{"formula": "CuNbVO6", "sg": "P1", "xc": "PBEsol+SOC", "remark": "another spin order may be lower", "total magnetic moment [μB/formula unit]": 1.00}
{"formula": "Ba2PbBiO6", "sg": "Fm-3m", "xc": "DFT (r2SCAN)", "total magnetic moment per formula unit [μB]": 0.00}
{"formula": "Lu4O4TeSe", "sg": "P-3m1", "xc": "rev-vdW-DF2", "total magnetic moment [μB per formula unit]": 0.00}
{"formula": "VCo7", "sg": "P-6m2", "xc": "TASK", "remark": "doubtful", "total spin moment [μB per formula unit]": 9.00}
{"formula": "Ca4InBi", "sg": "Pmc21", "xc": "r2SCAN+rVV10", "magnetic moment [μB per formula unit]": 0.00}
{"formula": "Cr4SnS8", "sg": "F-43m", "xc": "DFT (PBEsol)", "remark": "other calculations of this phase find no net moment", "magnetic moment per formula unit [μB]": 11.46}
{"formula": "Ti2In2N", "sg": "P63/mmc", "xc": "DFT (r2SCAN)", "total magnetic moment [μB per formula unit]": 0.00}
{"formula": "NbV3O8", "sg": "Immm", "xc": "DFT (PBEsol)", "net magnetic moment [μB per formula unit]": 3.99}
{"formula": "ZrSn2O6", "sg": "P-31m", "xc": "DFT (r2SCAN)", "total magnetic moment [μB per formula unit]": 0.00}
{"formula": "Co2PtPd", "sg": "P4mm", "xc": "DFT (PBE)", "remark": "another spin order may be lower", "total magnetic moment per formula unit [μB]": 4.48}
{"formula": "Tl2CaZnF6", "sg": "Fm-3m", "xc": "hybrid DFT (HSE06)", "total magnetic moment [μB/formula unit]": 0.00}
{"formula": "Ca2Ni12Si7", "sg": "P-6", "xc": "DFT (r2SCAN)", "magnetic moment per formula unit [μB]": 0.00}
{"formula": "Cs2FeAuF6", "sg": "Fm-3m", "xc": "r2SCAN+U", "total magnetic moment per formula unit [μB]": 0.00}
{"formula": "SrMnB3O7", "sg": "Cmme", "xc": "DFT (r2SCAN)", "remark": "another spin order may be lower", "total spin moment per formula unit [μB]": 4.00}
{"formula": "CsInCl4", "sg": "P42/nmc", "xc": "optB86b-vdW", "net magnetic moment [μB per formula unit]": 0.00}
{"formula": "LiMg14Ti", "sg": "Amm2", "xc": "DFT (PBE)", "remark": "another spin order may be lower", "net magnetic moment [μB per formula unit]": 0.71}
{"formula": "Ca3Mn4Ge4", "sg": "I-43m", "xc": "DFT (PBE)", "remark": "other calculations of this phase find no net moment", "net moment per formula unit [μB]": 6.2}
{"formula": "Gd2VO5", "sg": "Pnma", "xc": "r2SCAN+U", "magnetic moment [μB per formula unit]": 0.00}
{"formula": "fluorite-type ScH2", "xc": "DFT (PBEsol)", "total spin moment [μB per formula unit]": 0.00}
{"formula": "FeNi6Au", "sg": "P4/mmm", "xc": "DFT (r2SCAN)", "total magnetic moment per formula unit [μB]": 7.22}
{"formula": "Cu3SiO3", "sg": "P1", "xc": "DFT (r2SCAN)", "magnetic moment [μB per formula unit]": 0.1}
{"formula": "Sr2NiIrO6", "sg": "P21/c", "xc": "r2SCAN+U", "total magnetic moment [μB per formula unit]": 0.00}
{"formula": "Mg3Zn5Mo8O31(O2)", "sg": "Pm", "xc": "DFT (r2SCAN)", "magnetic moment per formula unit [μB]": 0.00}
{"formula": "Ba7BiNb4V4O24", "sg": "P1", "xc": "hybrid DFT (HSE06)", "net moment [μB/formula unit]": 5.00}